Computed values

[r²SCAN] Ti4W2Al3C3 (C2/c): Fermi-level DOS projected onto Ti 3d orbitals (per eV per Ti atom) = 0.54, Fermi-level DOS projected onto W 5d orbitals (per eV per W atom) = 0.47, Fermi-level DOS projected onto Al 3p orbitals (per eV per Al atom) = 0.11, Fermi-level DOS projected onto C 2p orbitals (per eV per C atom) = 0.057
[r²SCAN] LiTlO2 (I41/amd): principal EFG component Vzz at the O site = -8.05 ×10²¹ V/m², O-site field-gradient asymmetry parameter = 0.43, absolute value of eQV_zz/h at the oxygen nucleus = 4.99 MHz, highest NQR transition frequency for O = 1.45 MHz
[r2SCAN with spin–orbit coupling] m-gallium monotelluride: intrinsic Seebeck coefficient at 600 K = -315 μV K⁻¹, intrinsic Seebeck coefficient at 900 K = -195 μV K⁻¹
[r2SCAN with HSE06 band edges] Cd2SeTe(001) with an ErH2 overlayer (remark: this method failed its lab check; 4f levels left out): Schottky barrier height for electrons = -0.29 eV, Schottky barrier height for holes = 1.38 eV
[r2SCAN with spin–orbit coupling] C8H10BrN3O2 (Cc): r²SCAN bandgap including SOC = 2.30 eV
[HSE06] Ba0.1Sr0.9MoO4 (I41/a), random substitutional alloy: calculated band gap = 5.3 eV
[r2SCAN+rVV10] C2H5CdN3O5S (P-1): bulk modulus B = 24 GPa
[r²SCAN] wurtzite beryllium selenide, at a temperature of 300 K: cubic anharmonic force as a percentage of the harmonic force at classical thermal displacements = 16, four-phonon percentage of the total scattering rate of heat-carrying phonons = 7, percentage contribution of tunneling to thermal conductivity = 0.00
[r2SCAN+U] CuNi2SbO6 (R3): Cu-site μ_spin magnitude (incl. SOC) = 0.96 μ_B, Ni-site μ_spin magnitude (incl. SOC) = 1.65 μ_B, O-site μ_spin magnitude (incl. SOC) = 0.16 μ_B
[r2SCAN with spin–orbit coupling] C16H17NO2 (P-1): spin-splitting energy ΔE (VB) = 0.00 meV, valence-band spin-splitting coefficient α = 0.00 eV Å, magnitude of the conduction-band spin splitting = 0.00 meV, spin-splitting coefficient α for conduction electrons = 0.00 eV Å
[r²SCAN] CaAlB3O7 (P3m1) (remark: without LO-TO splitting): highest optical phonon frequency at Γ = 1290 cm⁻¹
[r²SCAN] ScMg2Ag2 (Cmmm): principal EFG component Vzz at the Sc site = -0.35 ×10²¹ V/m², Sc-site field-gradient asymmetry parameter = 0.63, absolute value of eQV_zz/h at the scandium nucleus = 1.88 MHz, highest NQR transition frequency for Sc = 0.385 MHz, principal EFG component Vzz at the Mg site = 0.41 ×10²¹ V/m², Mg-site field-gradient asymmetry parameter = 0.63
[r²SCAN] Sr2MnPt3Sb4 (P-4m2): resistivity × MFP, worst axis = 61.5 ×10⁻¹⁶ Ω m², current spin polarisation P = 31 %
[r²SCAN] Rb2W3O9(TeO3) (P31c): principal EFG component Vzz at the W site = 15.6 ×10²¹ V/m², W-site field-gradient asymmetry parameter = 0.44, principal EFG component Vzz at the Te site = -50.1 ×10²¹ V/m², Te-site field-gradient asymmetry parameter = 0.00
[HSE06] CaZrGeO5 (P-1), Li on Ca's site: ε(+/2+) − Ev = 0.76 eV, Ec − ε(+/2+) = 4.91 eV, ε(0/+) − Ev = 0.95 eV, Ec − ε(0/+) = 4.72 eV, ε(-/0) − Ev = 1.23 eV, Ec − ε(-/0) = 4.44 eV
[r²SCAN] La3Rh4In4 (Immm): unscreened free-carrier plasma energy ħω_p = 3.32 eV, minimum unscreened plasma energy over polarizations = 2.65 eV, position of the lowest plasmon resonance = 11.63 eV, −ε1/ε2 at 633 nm = 0.05, solar absorptance of an opaque sample = 41 %, luminous transmittance of a 10 nm thick film = 22 %